DFT results

Ta2CoP [P21/m, #11] / r2SCAN+SOC / m_orb(Co) for M ∥ b: 0.044 Bohr magnetons
Bi2TiO5 [Pnma] / DFT-r2SCAN / number of 2p electrons per oxygen atom in filled states: 5.0 / normalized first moment of the occupied O 2p projected density of states about the VBM: -2.62 eV
wurtzite-stannite Cu2CdSiSe4, +2.25% shear strain between [100] and [001] / PET-OMat-S (machine-learned potential) / softest optical mode frequency at q = 0 (negative if unstable): 29.80 cm^-1
wurtzite BeTe [P63mc] / G0W0 with spin-orbit coupling / calculated Eg: 2.94 eV; vs expt.: BeTe (zinc blende, F-43m): band gap 2.8 eV (300 K, indirect, optical reflection)
Ba3Cu2Ga [P63/mcm, #193] / DFT-r2SCAN (remark: the magnetic order is undecided) / net magnetic moment μ: 0.06 μB/atom
GaAs, S migration by the vacancy mechanism, zinc-blende, on As's site, paired with a vacancy of As, charge +2 / DFT-HSE06 (remark: The guest and the vacancy have formal charges of one sign, so they may repel, and be kept together only by the definition; this method missed its lab check) / migration energy for three-dimensional diffusion: 2.33 eV
Hf3GeAs2 [Immm, #71] / DFT-r2SCAN / imaginary part of the interband dielectric function at 3 eV: 15 / imaginary part of the interband dielectric function at 5 eV: 12
Bi2Se2S [Pnma, #62] / DFT-r2SCAN / average volume per atom: 28.1 Å³ per atom
La2CoSi [Amm2, #38] / DFT-r2SCAN / net magnetic moment μ: 0.00 μB/atom
Sr2Ge3O8 [C2/m], V on Ge's site, site 4h at 0 0.26 0.5 / r2SCAN with HSE06 band edges / unpaired electron count at charge +1: 0.00 / unpaired electron count at charge 0: 1 / unpaired electron count at charge -1: 2
ScMgSn4 [I4/mcm] / DFT-r2SCAN / PDOS(EF) of scandium 3d orbitals per eV per atom of Sc: 0.74 / PDOS(EF) of tin 5s orbitals per eV per atom of Sn: 0.056 / PDOS(EF) of tin 5p orbitals per eV per atom of Sn: 0.52
spinel CuCr2Se4 / DFT-r2SCAN / ΔHf: -0.71 eV/atom
TlPbO2Br [P21/m] / r2SCAN+rVV10 / me* (3° from [100]): 1.1 m_0 / electron mass parallel to the b-axis: 1.4 m_0 / electron effective mass along a direction 3° from the reciprocal axis c*: 3.0 m_0
YTi2Rh3 [P4/mmm, #123] / MS-B86bl (remark: doubtful) / N(E) within ~0.2 eV of EF: 0.618 states/eV per atom
Pm-3m ScPd3(100) deposited on I-42d CuBS2(110) / r2SCAN+rVV10 with HSE06 band edges (remark: this method failed a lab check: a barrier's change between two metals on one substrate) / n-type Schottky barrier: 1.42 eV / p-type Schottky barrier: 1.32 eV
HfCuSn [P-6m2, #187] / optB88-vdW / calculated Eg: 0.00 eV